Calculated properties

With r2SCAN, we obtain for Ca3Cd4Si2 (space group Imm2) a magnetic moment per formula unit of 0.00 μB.